## cadmium dolomite (MgCdC₂O₆)
HSEsol results
remark: doubtful: it includes the strain energy of another functional's geometry
energy of mixing from CdCO3 and MgCO3 in the R-3c structure: -5.692 meV/atom